DFT results

Co$_{8}$V$_{5}$ in R-3m, No. 166 was studied in r²SCAN, where its average volume per atom equals 11.9 Å^3/atom. Within r²SCAN, AlAs$_{6}$Ga$_{6}$Sb in R3m, No. 160 ((11-20) in-plane biaxial strain of -1.5%) is found to have an average volume per atom of 23.1 Å^3/atom.